Computed values

LiHfIrPb (space group F-43m) by MS2 -> volume of the conventional unit cell 270.5 Å³, number of formula units Z 4, volume per atom 16.91 Å³
Cs2I4InNa (space group No. 10) by LDA -> cell volume V (Z = 1) 344.7 Å³
Sr2Mg5Si3 (space group P4mm) by WC -> unit-cell volume 235.7 Å³, number of formula units Z 1
PaPt3 (space group P63/mmc) by r²SCAN -> volume of the conventional unit cell (8 atoms) 143.8 Å³, volume per atom 17.98 Å³
Ag2GeS2Se2Sr (space group No. 5) by HSE06 -> conventional cell volume 392.5 Å³, number of formula units Z 2, volume per atom 24.53 Å³
CsOs4P4Ra (space group No. 123) by r²SCAN -> cell volume V 218.9 Å³, number of atoms in the cell 10, volume per atom 21.89 Å³
BeCl4Li2 (space group No. 40) by PBE -> unit cell volume 649.3 Å³, number of formula units Z 4
Rb2PtI6 (rubidium hexaiodoplatinate(IV)) (space group No. 128) by PBE -> volume of the unit cell (Z = 2) 767.3 Å³
Br6GaK2Y (space group No. 146) by r2SCAN+rVV10 -> cell volume (hexagonal axes) 1053 Å³, number of atoms in the cell 30
Bi6Ca5Cl12O8 (space group No. 71) by HSE06 -> cell volume 1351 Å³, number of atoms in the cell 62
HoO2PrTe (space group No. 107) by r²SCAN -> unit cell volume (Z = 2) 203.1 Å³, volume per atom 20.31 Å³
MnV3Zr2 (space group No. 166) by LDA -> cell volume V (hexagonal axes, Z = 3) 269.9 Å³, volume per atom 14.99 Å³
AgPd2Sc3 (space group No. 123) by PBEsol -> unit cell volume (6 atoms) 108.5 Å³
β-tungsten oxide (O29W10) by revPBE+D3 (remark: D3 may have made this false) -> conventional cell volume 1114 Å³, number of atoms in the cell 78, volume per atom 14.28 Å³
C10H8BCl2N2 (space group No. 2) by LDA -> cell volume V (46 atoms) 463.3 Å³, volume per atom 10.07 Å³
As2I12Mg3 (space group No. 177) by HSE06 -> unit cell volume 1183 Å³, number of atoms in the cell 17, volume per atom 69.57 Å³
Al2Ir3V (space group No. 123) by PET-MAD-S 1.6 (machine-learned potential) -> unit cell volume (6 atoms) 81.73 Å³, volume per atom 13.62 Å³
Au4BaO4Sr (space group No. 119) by r2SCAN+rVV10 -> unit-cell volume 358.4 Å³, number of atoms in the cell 20
Cl2Sr2Te (space group No. 164) by HSE06+D3(BJ) -> cell volume 153.0 Å³, number of atoms in the cell 5, volume per atom 30.59 Å³
LiVRe2O6 (space group R3) by r2SCAN+U -> cell volume (hexagonal axes) 309.3 Å³, number of atoms in the cell 30
In5Pt4Rh2Sn3 (space group No. 6) by HSE06 -> unit cell volume 290.3 Å³, number of formula units Z 1
Ir2TiW (space group No. 123) by MACE-MPA-0 (machine-learned potential) -> volume of the conventional unit cell 59.53 Å³, number of formula units Z 1, volume per atom 14.88 Å³
Tm2O2(CN2) (space group P-3m1) by r²SCAN -> volume of the unit cell (7 atoms) 92.33 Å³
CdGe2Sb4Zn (space group No. 82) by HISS -> volume of the conventional unit cell (16 atoms) 471.8 Å³, volume per atom 29.49 Å³
HfNNb2 (space group No. 129) by PET-OMat-S (machine-learned potential) -> cell volume 122.4 Å³, number of atoms in the cell 8
As2BiTe3 (space group No. 164) by r2SCAN+D3(BJ) -> conventional cell volume (12 atoms) 346.1 Å³
GaAlSb2 (space group P-4m2) by MS2 -> cell volume 115.7 Å³, number of formula units Z 1, volume per atom 28.92 Å³
As7GaIn6 (space group No. 146) by GAM -> unit cell volume (hexagonal axes, Z = 3) 1261 Å³
Heusler AlCo2Ti (space group No. 225) by PBEsol -> unit-cell volume (Z = 4) 190.9 Å³, volume per atom 11.93 Å³
GaV3O9 (space group C2/c) by r2SCAN+U -> unit-cell volume (52 atoms) 780.0 Å³
SiO2 (silicon(IV) oxide) (space group No. 141) by PBEsol -> cell volume V 103.6 Å³, number of atoms in the cell 12
Ni8Pb2Sb (space group No. 123) by PBE -> cell volume (Z = 1) 157.7 Å³